formula & symmetry & theory & V/N [Å³ per atom] \\
\hline
Ni3V2 & I4/mmm, no. 139 & HSE06 & 11 \\
Cd3HgSe4 & P-43m, no. 215 & PET-MAD-S 1.6 (machine-learned potential) & 29 \\